Calculated properties

r2SCAN meta-GGA predicts that AlCu$_4$La [P-6m2, no. 187] has an energy above the convex hull of 68 meV/atom, an E$_{coh}$ of 4.06 eV atom⁻¹, an electronic DOS g(E$_F$) of 0.59 per eV per atom, a Sommerfeld constant without mass enhancement of 8.34 mJ/(mol K²) and a calculated density of 7.14 g/cm^3.

r2SCAN meta-GGA gives SrPt3Si2 [P6/mmm] an energy above the convex hull of 67 meV/atom, an E$_{coh}$ of 5.59 eV atom⁻¹, an electronic DOS g(E$_F$) of 0.60 per eV per atom, a Sommerfeld constant without mass enhancement of 8.46 mJ/(mol K²), a calculated density of 11.45 g/cm^3 and a formation energy with SOC of -0.870 eV atom⁻¹.

r2SCAN meta-GGA predicts that PdNiNb$_6$ [I4/mmm, no. 139] has an energy above the convex hull of 109 meV/atom, an E$_{coh}$ of 5.97 eV atom⁻¹, an electronic DOS g(E$_F$) of 1.02 per eV per atom, a Sommerfeld constant without mass enhancement of 19.28 mJ/(mol K²) and a calculated density of 8.95 g/cm^3.

r2SCAN+rVV10 gives LaSnBi3 [Pbcm] an energy above the convex hull of 78 meV/atom, an E$_{coh}$ of 3.52 eV atom⁻¹, an electronic DOS g(E$_F$) of 0.38 per eV per atom, a Sommerfeld constant without mass enhancement of 4.45 mJ/(mol K²), a calculated density of 9.34 g/cm^3 and a formation energy with SOC of -0.453 eV atom⁻¹.

PET-OMAD-S (machine-learned potential) gives 1T-PdTe$_2$ a mean linear thermal expansivity at 300 K of 14.09 10⁻⁶/K, a mode-averaged Grüneisen parameter at T = 300 K of 1.867, a constant-pressure heat capacity at 300 K of 74.37 J/(mol K) and an absolute entropy at 298.15 K of 125.88 J/(mol K). In the lab, it shows a linear thermal expansion coefficient of 12 10⁻⁶/K (Cd(OH)2 (C6) type, along a, 293 to 847 K, high-temperature X-ray diffraction), a heat capacity of 76.6 J/(mol K) (merenskyite, 298.15 K) and a standard entropy of 126.6 J/(mol K) (hexagonal, 298 K).

r2SCAN meta-GGA predicts that Sn$_3$Pd$_2$Ca$_3$ [C2/m, no. 12] has an energy above the convex hull of 78 meV/atom, an E$_{coh}$ of 3.77 eV atom⁻¹, an electronic DOS g(E$_F$) of 0.44 per eV per atom, a Sommerfeld constant without mass enhancement of 8.24 mJ/(mol K²), a calculated density of 5.73 g/cm^3 and a formation energy with SOC of -0.742 eV atom⁻¹.

r2SCAN meta-GGA predicts that PrSi [Pnma] has an energy above the convex hull of 0.0 meV/atom, an electronic DOS g(E$_F$) of 0.65 per eV per atom, a Sommerfeld constant without mass enhancement of 3.08 mJ/(mol K²) and a calculated density of 5.66 g/cm^3. When it is measured, the density is 5.84 g/cm³ (FeB type, X-ray density).

PBEsol+DMFT gives NbMoSe3Te [P3m1] a Sommerfeld constant of 13.374 mJ/(mol K²).

r2SCAN meta-GGA gives AgPt$_2$Sc [P4/mmm, no. 123] an energy above the convex hull of 45 meV/atom, an E$_{coh}$ of 5.43 eV atom⁻¹, an electronic DOS g(E$_F$) of 0.17 per eV per atom, a Sommerfeld constant without mass enhancement of 1.56 mJ/(mol K²), a calculated density of 13.83 g/cm^3 and a formation energy with SOC of -0.841 eV atom⁻¹.

PBEsol+DMFT predicts that CoIrOs$_4$Si$_2$ [P-4m2, no. 115] has a Sommerfeld constant of 11.664 mJ/(mol K²).

r2SCAN meta-GGA gives PuNi3-type Ir$_3$Y an energy above the convex hull of 12 meV/atom, an E$_{coh}$ of 7.02 eV atom⁻¹, an electronic DOS g(E$_F$) of 0.91 per eV per atom, a Sommerfeld constant without mass enhancement of 8.56 mJ/(mol K²), a calculated density of 15.75 g/cm^3 and a formation energy with SOC of -0.653 eV atom⁻¹.

r2SCAN meta-GGA gives Sn$_2$AgLa [Cmcm, no. 63] an energy above the convex hull of 90 meV/atom, an E$_{coh}$ of 3.82 eV atom⁻¹, an electronic DOS g(E$_F$) of 0.40 per eV per atom, a Sommerfeld constant without mass enhancement of 3.76 mJ/(mol K²), a calculated density of 7.47 g/cm^3 and a formation energy with SOC of -0.496 eV atom⁻¹.